- Na2LiSb (#194): HSE06 calculated band-gap energy 1.36 eV
- UReB3 (#194): r²SCAN calculated band-gap energy 0.00 eV
- AcRhSnO6 (#163): r²SCAN calculated band-gap energy 0.00 eV
- Ca3Au2Pb (#123): HSE06 calculated band-gap energy 0.00 eV
- HfTi2Fe6Si3 (#71): r2SCAN+rVV10 calculated band-gap energy 0.77 eV
- AgBiFe2O6(O2) (P1): HSE06 calculated band-gap energy 0.83 eV
- CaPdF4 (#140): GW (G₀W₀@r2SCAN) calculated band-gap energy 4.91 eV
- NiSnBi (R-3m): HISS calculated band-gap energy 0.00 eV